{"formula": "Cu2InAlSe3S", "sg": "P1", "xc": "GW (G0W0 from r²SCAN)", "quasiparticle renormalization factor Z at the VBM": 0.70, "Z_CBM": 0.78}
{"formula": "PbSnBrCl3", "sg": "Cmcm", "xc": "r²SCAN+rVV10", "calculated minimum direct band gap [eV]": 2.54, "calculated band gap in the presence of spin-orbit coupling [eV]": 2.46}
{"formula": "Sr2Cu3AgGe4", "sg": "P-4m2", "xc": "r2SCAN meta-GGA", "CIE 1976 lightness": 82, "CIELAB red-green coordinate a*": -3, "b* coordinate in CIELAB colour space": 33, "chroma (C*ab)": 33}
{"formula": "hexagonal CdS (11-20) on PtS (101)", "xc": "r²SCAN+rVV10 with HSE06 band edges", "valence band step from PtS to CdS [eV]": -0.62, "conduction band step from PtS to CdS [eV]": 0.00}
{"formula": "Ti6CrGa2", "sg": "P-62m", "xc": "r2SCAN meta-GGA", "net magnetic moment μ [μB/atom]": 0.00}
{"formula": "La4Pd12Al", "sg": "Im-3m", "xc": "r2SCAN meta-GGA", "CIE 1976 lightness": 75, "CIELAB red-green coordinate a*": -3, "b* coordinate in CIELAB colour space": 0.00, "chroma (C*ab)": 3}
{"formula": "Ca2TiIrO6", "sg": "P21/c", "xc": "r2SCAN meta-GGA", "saturation magnetic polarisation Js [T]": 0.10, "P(EF) [%]": -100}
{"formula": "Cu2HgSiTe4 (001) with an AlP (100) overlayer", "xc": "r²SCAN+rVV10", "work of interfacial separation [J m-2]": 0.67, "shortest interatomic distance across the interface [Å]": 2.22, "interface dipole potential [eV]": 0.69}
{"formula": "CuMoO4-III", "xc": "HSE06 hybrid DFT", "remark": "not the ground state", "maximum spin magnetic moment on a single atom [μB]": 0.769}
{"formula": "quartz-type GeO2", "case": "O-site vacancy neighboring a Si dopant on a Ge site", "xc": "HSE06 hybrid DFT", "remark": "Si_Ge–v_O(+2) may not be converged; shallow levels aren't counted", "most positive stable net charge [e]": 2}
{"formula": "Kr", "sg": "Fm-3m", "case": "1 GPa", "xc": "rVV10", "calculated lowest direct bandgap [eV]": 6.851, "measured": "Kr (solid, Fm-3m) at ambient pressure: band gap 11.6 eV (single crystal)"}
{"formula": "TlPt3O4", "sg": "Fm-3m", "xc": "r2SCAN meta-GGA", "nearest-neighbour Pt–O distance [Å]": 2.02, "nearest-neighbour Tl–O distance [Å]": 2.39, "nearest-neighbour Tl–Pt distance [Å]": 3.42}
{"formula": "Rb2CuMgCl5", "sg": "Cmc21", "xc": "r²SCAN+rVV10", "E_above_hull [meV atom⁻¹]": 43, "cohesive energy [eV per atom]": 3.47, "ρ [g/cm^3]": 3.09}
{"formula": "Bi3ZrNbO9", "sg": "P21", "xc": "r2SCAN meta-GGA", "bulk modulus −V(∂P/∂V) [GPa]": 68.0}
{"formula": "V2GeN", "sg": "P63/mmc", "case": "in the unit cell of Ti2GeN", "xc": "DFT (PBEsol)", "lowest zone-center optical phonon frequency (negative if imaginary) [1/cm]": 60.34}
{"formula": "Cs4TeO5", "sg": "I4", "xc": "r²SCAN+rVV10", "net magnetic moment μ [μB/atom]": 0.00}
{"formula": "zinc blende SiC", "case": "As dopant on a Si site, at the defect's most favorable μ limit", "xc": "r²SCAN with HSE06 band edges", "remark": "further charges may be stable", "ΔHf (EF = E_VBM + Eg/2) [eV]": 1.17}
{"formula": "AcPb3", "sg": "Pm-3m", "xc": "r2SCAN meta-GGA", "volume [Å3/atom]": 32.2}
{"formula": "C10H11Cl4GaN2", "sg": "Cmc21", "xc": "r²SCAN+rVV10", "nearest-neighbour H–C distance [Å]": 1.08, "nearest-neighbour N–H distance [Å]": 1.09, "nearest-neighbour N–C distance [Å]": 1.34, "nearest-neighbour Ga–Cl distance [Å]": 2.18}
{"formula": "Ca3Pd2Zn2As4", "sg": "P-3m1", "xc": "r2SCAN meta-GGA", "electric field gradient (EFG) Vzz at zinc nuclei [×10²¹ V/m²]": 0.10, "ηQ(Zn)": 0.00, "modulus of the zinc nuclear quadrupole coupling e²Qq/h [MHz]": 0.305, "highest NQR transition frequency for Zn [MHz]": 0.091}
{"formula": "Rb2ReO2F4", "sg": "C2/m", "xc": "r²SCAN shifted to the HSE06 gap", "n∞": 1.71, "electronic contribution to the dielectric constant": 2.92, "real refractive index (589 nm)": 1.74, "birefringence Δn at long wavelengths": 0.403, "589 nm birefringence": 0.451, "Abbe coefficient": 30}
{"formula": "Magnéli phase Ti6O11", "xc": "r²SCAN+U", "hole effective mass along the b axis [m_e]": 1.2, "hole effective mass at 11° from the normal to the bc plane [m_e]": 50}
{"formula": "Mg6TiO8", "sg": "Fm-3m", "case": "holes", "xc": "r²SCAN with spin–orbit coupling", "Seebeck coefficient α for a doping density of 1e+18/cm³ at room temperature [μV K⁻¹]": 792, "Seebeck coefficient α for a doping density of 1e+19/cm³ at room temperature [μV K⁻¹]": 594, "Seebeck coefficient α for a doping density of 1e+20/cm³ at room temperature [μV K⁻¹]": 396, "Seebeck coefficient α for a doping density of 1e+21/cm³ at room temperature [μV K⁻¹]": 203}
{"formula": "RbGdO2", "sg": "R-3m", "xc": "r2SCAN meta-GGA", "E(VB) − E(VB−1) in the spin channel of the valence-band maximum [eV]": 0.00}
{"formula": "SmMg3Bi", "sg": "P4/nmm", "xc": "r2SCAN meta-GGA", "electrical resistivity of a square nanowire 8 nm wide at room temperature (r2SCAN) [μΩ-cm]": 37.5}
{"formula": "HgNpVI6", "sg": "P312", "xc": "r²SCAN+U+rVV10", "saturation magnetic polarisation Js [T]": 0.18}
{"formula": "LaRhAsF(100) slab", "sg": "P4/nmm", "case": "slab thickness = 12.0 Å", "xc": "MS-B86bl", "electron work function [eV]": 3.37}
{"formula": "NaCl-type MnN", "xc": "r2SCAN meta-GGA", "E_form [eV per atom]": -0.59}
{"formula": "AgCd2GaSe4", "sg": "Pm", "xc": "r²SCAN with spin–orbit coupling", "remark": "The undoped crystal's own electrons and holes change the coefficient by 10 μV/K or more up to 10²⁰ per cm³ at 300 K, up to 10²⁰ at 600 K and up to 10²⁰ at 900 K, and the second set's often at heavier doping and lower temperature too. Those values, of which some even have their sign reversed, hang on the gap, and on giving electrons and holes the same relaxation time. r2SCAN usually makes a gap too narrow. HSE06 gives these bands a gap of 0.02 eV", "S_undoped(300 K) [μV K⁻¹]": 13, "S_undoped(600 K) [μV K⁻¹]": -3, "S_undoped(900 K) [μV K⁻¹]": -14}
{"formula": "Ag2S3", "sg": "Fdd2", "case": "CB electrons", "xc": "HSE06 with spin–orbit coupling", "Seebeck coefficient α for a doping density of 1e+18/cm³ at room temperature [μV K⁻¹]": -523, "Seebeck coefficient α for a doping density of 1e+19/cm³ at room temperature [μV K⁻¹]": -328, "Seebeck coefficient α for a doping density of 1e+20/cm³ at room temperature [μV K⁻¹]": -158, "Seebeck coefficient α for a doping density of 1e+21/cm³ at room temperature [μV K⁻¹]": -60}
{"formula": "Y3Ni6Sn5", "sg": "Immm", "xc": "r2SCAN meta-GGA", "unscreened Drude plasma energy [eV]": 3.36, "lowest bare plasma energy over all polarisations [eV]": 2.97, "lowest plasmon energy [eV]": 14.46, "plasmonic FOM (−Re ε/Im ε) at 633 nm": 0.04, "solar absorptance of an opaque sample [%]": 45, "visible light transmittance of a 10 nm film [%]": 33}
{"formula": "GaP(110) slab", "case": "outermost layer GaP, subsurface GaP, from the bulk band edges", "xc": "HSE06 hybrid DFT", "conduction band minimum below the vacuum level [eV]": 3.48, "measured": "surface electron affinity 3.45 eV (single crystal, (110) face, cleaved surface, approximate preliminary value, photoemission)"}